Hg3RuF6 [P-31m] / r2SCAN meta-GGA / V_zz at the F nucleus: 13.5 ×10²¹ V/m² / asymmetry parameter η of the F EFG tensor: 0.08
Zr₃NbSb [No. 12] / r2SCAN meta-GGA / perceptual lightness L*: 81 / CIELAB a*: -2 / yellowness (b*): 3 / CIELAB chroma: 4
(0 0 1) ScNi₂P₂ surface [No. 139], top layer half a plane of Sc, then P / r2SCAN meta-GGA / surface relaxation Δz of the outer Sc atoms (relative to the slab center, outward positive): -0.36 Å
Fr4AgBr3 [Cmmm] / HSE06 hybrid DFT / calculated band-gap energy: 2.33 eV
(10-17) Ca₃Mg₂Te₅ surface [No. 194] / r²SCAN+rVV10 / surface energy per unit area: 0.65 J/m2
HfSnS3 [Pnma], V on Hf's site / HSE06 hybrid DFT / ε(0/−) − E_v: 0.20 eV / E_c − ε(0/−): 1.47 eV / ε(−/2−) − E_v: 1.30 eV / E_c − ε(−/2−): 0.37 eV
L12 PdCu₃ [No. 221], at a pressure of 3 GPa / MEAM (force field) (remark: without LO-TO splitting) / maximum zone-center phonon frequency (no LO-TO splitting): 222 1/cm
MgZrInAl [No. 47] / r2SCAN meta-GGA / incompressibility: 87 GPa
Y₂Pd₃ [No. 71] / r2SCAN meta-GGA / Drude plasma frequency: 4.29 eV / Fermi-surface rms average of v_F: 5.29 ×10⁵ m/s / ρ_0λ product: 15.1 ×10⁻¹⁶ Ω m² / lowest plasma frequency ω_p: 4.09 eV / Drude plasma energy (maximum over directions): 4.51 eV / product of bulk resistivity and mean free path (ρ_0λ) along the optimal axis: 13.6 ×10⁻¹⁶ Ω m²
CsNaTcCl6 [P-31c] / r²SCAN+rVV10 / electron occupation of the 5p subshell per cesium atom: 6.0 / occupied Cs 5p band centre relative to the VBM: -6.53 eV / electron occupation of the 4d subshell per technetium atom: 5.1 / occupied Tc 4d band centre relative to the VBM: -2.71 eV / electron occupation of the 3p subshell per chlorine atom: 5.5 / occupied Cl 3p band centre relative to the VBM: -1.88 eV
Sb₂SSe₂ [No. 166], sheet, 2L / r²SCAN+D3(BJ) / valence band maximum below the vacuum level: 5.33 eV
HfZrNi [Cm] / r2SCAN meta-GGA / small-sphere absorption in water over the 400–700 nm range: 14 μm²/μm³ / small-sphere absorption in water over the 700–1350 nm range: 4.2 μm²/μm³